First-principles data

ZrLaMg<sub>6</sub> (space group P4/mmm) was studied in BLYP, where its cell volume V equals 197.9 Å³ and its number of atoms in the cell equals 8.